DFT results

Within r2SCAN+D4+SOC, C13H10N4Te5 (space group C2, No. 5) (biaxially strained by +1.5% in the (010) plane) is found to have a mh* (harmonic average over directions) of 1.284 m₀.
Holes trapped by the film itself in ZrO glass (atomic ratio Zr:O = 33.3:66.7) was studied in DFT-HSE06 (remark: this method failed its lab check; a learned potential made the glass), where its standard deviation of the (+2/+1) trap level above EV among sites equals 0.25 eV, its standard deviation of the (+1/0) trap level above EV among sites equals 0.06 eV and its standard deviation of the (+2/0) trap level above EV among sites equals 0.14 eV.
La21Fe8Si7C12 (space group Fm-3m, No. 225) was studied in DFT-r2SCAN, where its net magnetic moment μ equals 0.00 μB per atom.
Within DFT-r2SCAN, SrGa2As2 (space group P63/mmc, No. 194) (remark: doubtful: the gap is so narrow that the bands may be crossed or inverted) is found to have a theoretical min. direct gap of 0.126 eV.
Within r2SCAN shifted to the HSE06 gap, NaRa4Sb3O12 (space group Im-3m) is found to have an E_onset (direct absorption, α = 10/μm) of 4.72 eV, an α_dir(589 nm) of 0.00 per μm and a photovoltaic efficiency limit of a 0.5 μm film from direct optical transitions of 0.7 %.
Within DFT-r2SCAN, La2Mg3Ge3 (space group P63/mmc, No. 194) is found to have an atomic volume of 25.3 Å3/atom.
Cs2Se2 (space group Pbam, No. 55) was studied in r2SCAN+rVV10, where its atomic volume equals 37.0 Å3/atom.
Within the RPA on formation and cohesion (on r2SCAN's orbitals), MgBe2Se3 (space group Cc, No. 9) is found to have a RPA atomization energy per atom of 3.62 eV atom⁻¹ and a formation energy from exact exchange plus RPA correlation (EXX+RPA) of -1.14 eV atom⁻¹.